DFT results

r2SCAN run on CuCdInS3 (Cm) finished: lowest zone-centre optic mode frequency (negative when imaginary) = 57.23 cm-1, average linear thermal expansion coefficient at 300 K = 6.869 ppm/K, thermodynamic Grüneisen parameter γ_th at 300 K = 0.828, C_p at 300 K = 138.72 J/(mol K), S(298.15 K) = 209.10 J/(mol K)
PET-OMAD-S (machine-learned potential) run on orthorhombic gallium orthoarsenate (GaAsO4) (C2221) finished: lowest zone-centre optic mode frequency (negative when imaginary) = 61.96 cm-1, average linear thermal expansion coefficient at 300 K = 9.096 ppm/K, thermodynamic Grüneisen parameter γ_th at 300 K = 0.233, C_p at 300 K = 108.48 J/(mol K), S(298.15 K) = 127.62 J/(mol K) [experimental value: GaAsO4 (P3121): heat capacity 118.26 J/(mol K) (298 K)]